Calculated properties

HfTiZrS3Se3 (R3, #146) was studied in LDA, where its unit-cell volume (hexagonal axes, 27 atoms) equals 561.7 Å³. the Ti-Nb-Co compound Ti2NbCo (Cmmm, #65) was studied in PBEsol, where its unit-cell volume (Z = 2) equals 118.1 Å³. Within PBEsol, NaTiS2 (R-3m) is found to have a unit-cell volume (hexagonal axes) of 210.1 Å³ and a number of atoms in the cell of 12. Within PBEsol, the Nb-In compound Nb4In3 (I4/mmm, #139) is found to have a unit-cell volume (14 atoms) of 271.1 Å³ and a volume per atom of 19.36 Å³. TaTe2 (R3m) was studied in r2SCAN+rVV10, where its unit-cell volume (hexagonal axes, 9 atoms) equals 248.3 Å³. Within r2SCAN, Ta4Nb2C2N (P1, #1) is found to have a unit-cell volume of 123.4 Å³ and a number of formula units Z of 1. Within BEEF-vdW, holmium manganite (P63cm, #185) is found to have a unit-cell volume of 379.8 Å³, a number of formula units Z of 6 and a volume per atom of 12.66 Å³. lithium tetraselenophosphate (I-42m, #121) was studied in r2SCAN, where its unit-cell volume (16 atoms) equals 366.9 Å³. the Ca-Zr-Ga compound CaZrGa (P4/nmm, #129) was studied in PET-MAD-S 1.6 (machine-learned potential), where its unit-cell volume (Z = 2) equals 154.1 Å³. Within PBEsol, Sc3TaNb2C6 (C2/m) is found to have a unit-cell volume of 275.0 Å³ and a number of atoms in the cell of 24. Within r2SCAN+rVV10, Cd3Be12PoTe14 (Imm2, #44) is found to have a unit-cell volume (60 atoms) of 1478 Å³. HgZn2SeTe2 (P3m1, #156) was studied in PBE+D3, where its unit-cell volume (Z = 1) equals 170.7 Å³. lanthanum stannate (Fd-3m, #227) was studied in PET-OMat-S+D3(BJ) (machine-learned potential), where its unit-cell volume equals 1244 Å³ and its number of formula units Z equals 8. the barium lead zirconium oxide BaPbZr2O6 (Pmm2, #25) was studied in PBE, where its unit-cell volume (Z = 1) equals 150.9 Å³. Within PBEsol, Heusler MgNi2Sn is found to have a unit-cell volume (16 atoms) of 226.1 Å³. wurtzite HgS (P63mc) was studied in PBE, where its unit-cell volume equals 107.6 Å³ and its number of atoms in the cell equals 4. the Zr-Ru-In compound Zr2RuIn (P4/mmm, #123) was studied in SCAN+rVV10, where its unit-cell volume (Z = 1) equals 78.43 Å³. Hg4Be3Se2Te5 (R3m, #160) was studied in SOGGA, where its unit-cell volume (hexagonal axes, 42 atoms) equals 1138 Å³. Within PET-MAD-S 1.6 (machine-learned potential), InGa2As3 (Cmc21) is found to have a unit-cell volume (24 atoms) of 591.2 Å³. Within PBEsol, the Cs-K-Be-Bi compound Cs2K2BeBi2 (R3m, #160) is found to have a unit-cell volume (hexagonal axes) of 972.5 Å³, a number of atoms in the cell of 21 and a volume per atom of 46.31 Å³. WVS2Se2 (P3m1, #156) was studied in r2SCAN+rVV10, where its unit-cell volume equals 112.9 Å³ and its number of atoms in the cell equals 6. MgIn2SiN4 (I-42m, #121) was studied in LDA, where its unit-cell volume equals 203.7 Å³ and its number of formula units Z equals 2. the Ti-Pd-Zn compound TiPd2Zn (Fm-3m, #225) was studied in PBEsol, where its unit-cell volume equals 231.0 Å³ and its number of atoms in the cell equals 16. irarsite (IrAsS) (P213) was studied in r2SCAN+rVV10, where its unit-cell volume (Z = 4) equals 194.5 Å³ and its volume per atom equals 16.21 Å³.